Q: What does r2SCAN+U give for MnSb2O6Te (C2/c)?
A: The electron effective mass is 0.84 electron masses.

Task: estimate the hybrid DFT (HSE06) result for Al5Bi2AsSb2 (R3m).
Answer: electron effective mass 0.10 electron masses

Q: What does WC give for Ba3STe2 (I4/mmm) (remark: doubtful)?
A: The electron effective mass is 0.39 electron masses.

Task: estimate the DFT-PBEsol result for perovskite KZnF3 (Pm-3m).
Answer: electron effective mass 0.44 electron masses

Task: estimate the r2SCAN+U result for manganese carbonate (P2/c).
Answer: electron effective mass 1.50 electron masses

Task: estimate the r2SCAN+rVV10 result for Rb3Fe2S4 (Pnma).
Answer: electron effective mass 26.00 electron masses

Q: What does HLE16 give for CdAt2 (P-3m1)?
A: The electron effective mass is 0.27 electron masses.

Task: estimate the r2SCAN+rVV10 result for Sr2Cu2ThSe5 (C2/m).
Answer: electron effective mass 0.54 electron masses

Q: What does DFT (r2SCAN) give for NaSrBiO3 (P21/m)?
A: The electron effective mass is 0.92 electron masses.

Task: estimate the DFT (LDA) result for CsPbIrH6 (P3m1).
Answer: electron effective mass 1.03 electron masses

Task: estimate the DFT (LDA) result for Al4Te2SeS (R3m).
Answer: electron effective mass 0.39 electron masses

Task: estimate the DFT (LDA) result for C2H6Mg (P21/c).
Answer: electron effective mass 0.45 electron masses